First-principles data

* Y$_{3}$Rh$_{4}$In$_{7}$ (space group C2/m): r²SCAN E$_{hull}$ 69 meV/atom, cohesive energy E$_{c}$ 4.27 eV atom⁻¹, DOS at E$_{F}$ 0.49 per eV per atom, bare electronic specific heat coefficient γ 16.2 mJ/(mol K²), ρ$_{calc}$ 8.23 g/cm^3